At the r2SCAN level, Li2Ba3Fe4As6 [C2/m] shows an energy of formation of -0.83 eV/atom.